Calculated properties

According to DFT-PBEsol, the (110) surface of SrCa4S5 (C2/m) (11.4 Å film) has a surface ionization potential of 4.6 eV. According to r²SCAN+U, triclinic Na3CaFeO4 (#2) has a K_0 of 60 GPa. At the MACE-MPA-0 (machine-learned potential) level, In3Ga5P5As3 (Pmm2) shows a G_H of 33.13 GPa, a Hill-averaged Young's modulus of 85.63 GPa, a Poisson's ratio (Voigt–Reuss–Hill average) of 0.292, an estimated Vickers hardness (empirical correlation) of 5.003 GPa, a longitudinal wave velocity of the polycrystalline aggregate of 4.934 km s⁻¹ and a transverse elastic wave velocity in the polycrystal of 2.673 km s⁻¹. According to MACE-MPA-0 (machine-learned potential), monoclinic CsRbK2Cd4As4 (#12) (uniaxial strain ε = -1.2% along [001]) has a lowest optical-branch frequency at the BZ center (negative for an imaginary mode) of 30.62 cm^-1. At the DFT-HSE06 level, N_O in hexagonal lanthanum oxide (#164) shows a transition level ε(0/-) measured from the VBM of 2.31 eV and a transition level ε(0/-) measured down from the CBM of 3.00 eV. At the DFT-r2SCAN level, Mg2In3GaO8 (R-3m) shows a lowest optical-branch frequency at the BZ center (negative for an imaginary mode) of 88.75 cm^-1, a mean electronic dielectric constant ε_∞ of 3.634, a n_∞ (orientational average) of 1.906 and a birefringence Δn (n_e − n_o) of 0.002. At the r²SCAN+SOC level, holes in orthorhombic GaNb3O9 (#26) shows a S (600 K, doping 1e+18 cm⁻³) of 765 uV/K, a S (600 K, doping 1e+19 cm⁻³) of 566 uV/K, a S (600 K, doping 1e+20 cm⁻³) of 368 uV/K and a S (600 K, doping 1e+21 cm⁻³) of 175 uV/K. According to DFT-r2SCAN, tetragonal La2Co3RhAs4 (#115) has an average La Bader charge of 1.55 e, an average Co Bader charge of -0.05 e, an average Rh Bader charge of -0.52 e and an average As Bader charge of -0.61 e. At the HSE06+D3(BJ) level, trigonal Hf3S2Se2Te2 (#156) (-2.25% isotropic strain within the (0001) plane) shows a DOS within ~0.2 eV of E_F of 0.173 states/eV per atom, a strain energy per atom of 10.51 meV per atom and an average in-plane stress (σ_xx + σ_yy)/2 (tensile > 0) of -2.993 GPa. At the DFT-PBEsol level, Ca2LaInSi (I4mm) shows a volume per atom of 28 Å^3/atom. At the DFT-r2SCAN level, tetragonal Sr2MgAg4Sn3 (#115) shows a plasma frequency of 4.43 eV, a Fermi velocity v_F (rms) of 6.58 ×10⁵ m/s, a ρλ of 17.9 ×10⁻¹⁶ Ω m², a ħω_p,min of 4.09 eV, an ω_p,max of 4.59 eV and a resistivity scaling figure of merit ρλ for the best axis of 16.4 ×10⁻¹⁶ Ω m². At the DFT-PBEsol level, orthorhombic GdAuOS (#67) shows a formation energy from the elements of -2.0 eV atom⁻¹. At the DFT-r2SCAN level, monoclinic Y4AlSi4 (#12) shows an Im ε_inter at ħω = 3 eV of 14 and an Im ε_inter at ħω = 5 eV of 9.4. At the DFT-r2SCAN level, CuSnP2 (I-42d) shows a spectral width of the indefinite-permittivity range of 0.00 eV and an average interband dielectric loss factor ε″ over the 800–2500 nm band of 13. At the GLLB-SC level, trigonal PbHgS2 (#156) (at a pressure of 2 GPa) shows a m_h* (harmonic average over directions) of 0.722 mₑ. At the AM05 level, trigonal LaPt2PdSi2 (#164) (remark: doubtful: it includes the strain energy of another functional's geometry) shows a formation energy from the elements of -1.0 eV atom⁻¹. At the DFT-r2SCAN level, tetragonal MoPt4 (#87) (-0.5% isotropic strain within the (001) plane) shows a lowest optical-branch frequency at the BZ center (negative for an imaginary mode) of 114.8 cm^-1. At the r²SCAN+rVV10 level, monoclinic K3Ta2S11 (#15) shows a hole effective mass at 3 degrees from the crystallographic c direction of 14 mₑ, a b-axis hole effective mass of 29 mₑ and an effective mass of holes at 3° to the bc-plane normal of 40 mₑ. At the r²SCAN+SOC level, triclinic C13H15ClO (#2) shows a magnitude of the valence-band spin splitting of 0.00 meV, a valence-band linear Rashba/Dresselhaus spin-splitting coefficient of 0.00 eV Å, a SOC-induced conduction-band spin splitting of 0.00 meV and a k-linear conduction-band spin-splitting coefficient of 0.00 eV Å. At the HSE06+SOC level, electrons as charge carriers in monoclinic Li5TaO5 (#15) shows a S (600 K, doping 1e+18 cm⁻³) of -548 uV/K, a S (600 K, doping 1e+19 cm⁻³) of -351 uV/K, a S (600 K, doping 1e+20 cm⁻³) of -167 uV/K and a S (600 K, doping 1e+21 cm⁻³) of -46 uV/K. According to PBEsol+DMFT, tetragonal VTa (#129) (in the VW lattice) has a largest long-lived d-shell local moment in the paramagnetic state of 0.321 μB, a largest instantaneous d-shell magnetic moment of 1.870 μB and a QP mass enhancement of 1.208. According to DFT-r2SCAN, Cu2MgSn3S8 (R-3m) has an energy above the hull (EAH) of 0.0 meV per atom, a cohesive energy E_c of 3.72 eV atom⁻¹, a theoretical density of 4.46 g/cm3 and a DFT+SOC formation energy of -0.654 eV atom⁻¹. As measured, Cu2MgSn3S8 (cubic, Fd-3m) has a density of 4.49 g/cm³ (powder, calculated from X-ray cell). At the DFT-r2SCAN level, LaNiBN (P4/nmm) (remark: without LO-TO splitting) shows an ω_max(Γ) of 985 cm^-1. According to HSE06+SOC, hexagonal BaAu2 (#191) has a n_i(300 K) of 2e+21 per cm³, a n_i(600 K) of 2e+21 per cm³ and a n_i(900 K) of 2e+21 per cm³. At the DFT-r2SCAN level, Cl_i in a-Zn20Sn20O60 (mean across sites) (remark: the same calculation in HSE06 failed its lab check; a learned potential made the glass) shows a transition level ε(+/0) measured from the VBM of 0.97 eV, a transition level ε(0/-) measured from the VBM of 0.45 eV and a transition level ε(+/-) measured from the VBM of 0.71 eV. At the DFT-r2SCAN level, Rb4U3SnO12 (Im-3m) shows a main component V_zz of the EFG tensor at Rb of 1.78 ×10²¹ V/m², an EFG asymmetry parameter η at the Rb site of 0.00, a modulus of the rubidium nuclear quadrupole coupling e²Qq/h of 5.73 MHz, a highest ν_NQR(Rb) of 2.87 MHz, a main component V_zz of the EFG tensor at U of 29.4 ×10²¹ V/m² and an EFG asymmetry parameter η at the U site of 0.00. At the DFT-r2SCAN level, monoclinic MnV5B8 (#5) (under biaxial strain of -1.5% in the (100) plane, other dimensions fixed) shows a DOS within ~0.4 eV of E_F of 0.352 states/eV per atom and a spin polarisation of the electronic states near the Fermi level of 3.71 %. At the DFT-r2SCAN level, monoclinic barium azide(010) (#11) (4.3 Å thick film) shows a surface electron affinity of 2.0 eV. At the r²SCAN with HSE06 band edges level, O vacancy in HgCd2O3 (R-3m) (site 3b at 0 0 0.5, in equilibrium with the phases into which the crystal would decompose) (remark: further charges may be stable) shows a defect formation enthalpy with the Fermi energy at midgap of 0.29 eV. At the DFT-r2SCAN level, orthorhombic copper pyrovanadate (#43) shows a largest altermagnetic splitting between spin-up and spin-down bands of 0.12 eV, an average altermagnetic spin splitting of 0.018 eV and an energy by which the lowest altermagnetic ordering is favored over its best non-AM competitor of 2.2 meV per magnetic atom. At the DFT-HSE06 level, monoclinic Pb3GeSSe3 (#8) (in the Pb3SnSSe3 lattice) shows a lowest optical-branch frequency at the BZ center (negative for an imaginary mode) of -51.01 cm^-1. At the DFT-r2SCAN level, Al substituting for Si at the TiN(111)/4H-SiC(0001) interface (areal density 3.05 × 10¹⁴ cm⁻²) (remark: the reference site may not be converged; an idealized interface; this method failed its lab check on Si and Ge) shows a difference in dopant formation energy, interface minus bulk 4H-SiC of -0.52 eV.